Calculated properties

Calculations on HgNp2Cl6 in C2/m, no. 12 with r2SCAN+rVV10 yield an unsigned on-site spin magnetic moment (Np, w/ SOC) of 3.53 μB.
With DFT-r2SCAN, we obtain for double perovskite Ba2CaIrO6 an unsigned on-site spin magnetic moment (Ir, w/ SOC) of 1.08 μB and an unsigned on-site spin magnetic moment (O, w/ SOC) of 0.16 μB.
Calculations on Fe3InSn5 in P6/mmm, no. 191 with DFT-r2SCAN yield an unsigned on-site spin magnetic moment (Fe, w/ SOC) of 2.63 μB and a spin contribution to the total magnetic moment with SOC of 7.26 μB per formula unit.
With DFT-r2SCAN, we obtain for Rb2AuF4 in P4/mmm, no. 123 an unsigned on-site spin magnetic moment (Au, w/ SOC) of 0.54 μB.
Calculations on Ba3AgTa2O9 in C2/m, no. 12 with DFT-r2SCAN yield an unsigned on-site spin magnetic moment (Ag, w/ SOC) of 0.47 μB.
With r2SCAN+U, we obtain for HgIn2NpCl6 in R3, no. 146 an unsigned on-site spin magnetic moment (Np, w/ SOC) of 2.74 μB and a spin contribution to the total magnetic moment with SOC of 2.87 μB per formula unit.
Calculations on FeRh3Pt2 in P4/mmm, no. 123 with DFT-r2SCAN yield an unsigned on-site spin magnetic moment (Fe, w/ SOC) of 3.23 μB, an unsigned on-site spin magnetic moment (Pt, w/ SOC) of 0.17 μB and a spin contribution to the total magnetic moment with SOC of 0.97 μB per formula unit.
Calculations on Co2CrTe6 in R3, no. 146 with DFT-r2SCAN yield an unsigned on-site spin magnetic moment (Cr, w/ SOC) of 2.98 μB.
Calculations on Fr3NpF6 in C2/m with DFT-r2SCAN yield an unsigned on-site spin magnetic moment (Np, w/ SOC) of 3.31 μB and a spin contribution to the total magnetic moment with SOC of 3.88 μB per formula unit.
Calculations on FrAmBr6 in R-3m with r2SCAN+rVV10 yield an unsigned on-site spin magnetic moment (Am, w/ SOC) of 4.89 μB and an unsigned on-site spin magnetic moment (Br, w/ SOC) of 0.14 μB.
With r2SCAN+U, we obtain for FrPuSbO6 in Imma, no. 74 an unsigned on-site spin magnetic moment (Pu, w/ SOC) of 1.97 μB.
Calculations on LiBa2PuO6 in Fm-3m, no. 225 with r2SCAN+U yield an unsigned on-site spin magnetic moment (Pu, w/ SOC) of 1.13 μB.
Calculations on Hf6CrAs2 in P-62m, no. 189 with DFT-r2SCAN yield an unsigned on-site spin magnetic moment (Cr, w/ SOC) of 2.09 μB.
Calculations on Rb2MnNp2S6 in C2/m with r2SCAN+rVV10 yield an unsigned on-site spin magnetic moment (Mn, w/ SOC) of 4.39 μB and an unsigned on-site spin magnetic moment (Np, w/ SOC) of 2.75 μB.
With r2SCAN+U, we obtain for CsNa2PuCl6 in R3, no. 146 an unsigned on-site spin magnetic moment (Pu, w/ SOC) of 4.56 μB and a spin contribution to the total magnetic moment with SOC of 4.85 μB per formula unit.
Calculations on Ba2CeUO6 in C2/m, no. 12 with r2SCAN+U yield an unsigned on-site spin magnetic moment (Ce, w/ SOC) of 0.93 μB and an unsigned on-site spin magnetic moment (U, w/ SOC) of 0.85 μB.
Calculations on CoRh2PtAl4 in R-3m, no. 166 with DFT-r2SCAN yield an unsigned on-site spin magnetic moment (Co, w/ SOC) of 1.33 μB, an unsigned on-site spin magnetic moment (Rh, w/ SOC) of 0.21 μB and a spin contribution to the total magnetic moment with SOC of 1.58 μB per formula unit.
Calculations on PuO2(SO4) in P21/c with r2SCAN+U yield an unsigned on-site spin magnetic moment (Pu, w/ SOC) of 1.50 μB and a spin contribution to the total magnetic moment with SOC of 1.86 μB per formula unit.
With r2SCAN+U+rVV10, we obtain for RbTlWBr6 in P-31c, no. 163 an unsigned on-site spin magnetic moment (W, w/ SOC) of 1.37 μB and a spin contribution to the total magnetic moment with SOC of 1.94 μB per formula unit.
With DFT-r2SCAN, we obtain for TiMnFeSn in F-43m, no. 216 an unsigned on-site spin magnetic moment (Ti, w/ SOC) of 1.08 μB, an unsigned on-site spin magnetic moment (Mn, w/ SOC) of 3.60 μB, an unsigned on-site spin magnetic moment (Fe, w/ SOC) of 2.74 μB and a spin contribution to the total magnetic moment with SOC of 4.87 μB per formula unit.
Calculations on MnIr2Ga8 in C2/m, no. 12 with DFT-r2SCAN yield an unsigned on-site spin magnetic moment (Mn, w/ SOC) of 2.04 μB.
With r2SCAN+rVV10, we obtain for Rb2Pu2ZrTe6 in C2/m an unsigned on-site spin magnetic moment (Pu, w/ SOC) of 4.77 μB.
With r2SCAN+U, we obtain for Li4SnVO6 in C2, no. 5 an unsigned on-site spin magnetic moment (V, w/ SOC) of 0.80 μB and a spin contribution to the total magnetic moment with SOC of 1.00 μB per formula unit.
With r2SCAN+U, we obtain for BiWO4 in Cmcm, no. 63 an unsigned on-site spin magnetic moment (W, w/ SOC) of 0.46 μB and a spin contribution to the total magnetic moment with SOC of 0.91 μB per formula unit.